First-principles data

Crystal, Symmetry, Case, Functional, Remark, Result, measured
VWMo, I4mm, -, r²SCAN, -, energy of formation -0.1 eV per atom, -
CsCl-type ruthenium monosilicide, "Pm-3m, No. 221", shear strain of +1.12% between the [110] and [001] directions, HISS, -, lowest optical phonon at the zone centre (negative if imaginary) 218.8 cm⁻¹, -
alumina with a Co3Al overlayer, -, -, r²SCAN, a learned potential made the glass; this method failed a lab check: effective work function on HfO₂, effective work function 4.018 eV, -
Ac1 Ge2 Li1 Pt2, "P-3m1, No. 164", -, HSE06, -, computed band gap 0.0 eV, -
Li2 O2 Pt1, "Immm, No. 71", -, r²SCAN, with spin-orbit coupling, energy above competing phases 40 meV/atom, -
chalcopyrite cadmium silicon arsenide, "I-42d, No. 122", structure from r2SCAN relaxation, "r²SCAN with spin-orbit coupling, by independent particles and with the shift to HSE06's gap, where absorption reaches 1 per μm", -, computed optical gap 1.57 eV, "band gap 1.55 eV (chalcopyrite, at Γ)"
C14H16N4O3, "P-1, No. 2", -, r²SCAN+rVV10, -, distance to the next valence band 0.01 eV, -
La2S3, Pnma, "S vacancy, site 4c at 0.37 0.25 0.57, in the growth that favours it most", r²SCAN+rVV10 with HSE06 band edges, further charges may be stable, formation energy with Fermi level at valence band top (charge +2) -2.74 eV; formation energy with Fermi level at valence band top (charge +1) -1.09 eV; formation energy with Fermi level at valence band top (charge 0) 0.62 eV, -
Co2 Si3 Ti3, "Cmcm, No. 63", -, r²SCAN, -, shear modulus 101 GPa; Young's modulus 253 GPa; Poisson ratio 0.25; density 5.33 g/cm³; hydrostatic bulk modulus 172 GPa; universal anisotropy index 0.30, -
Ir3 Pt3 Zr10, "P-62m, No. 189", -, r²SCAN, -, energy of formation -0.9 eV per atom, -
Au3 Ga2 Pd4, "C2/m, No. 12", -, r²SCAN, -, volume 16 Å³ per atom, -
K2N2Se, C2/c, -, r²SCAN+rVV10, -, energy above hull 0.0 meV/atom; cohesive energy 3.63 eV/atom; density 2.62 g/cm³, -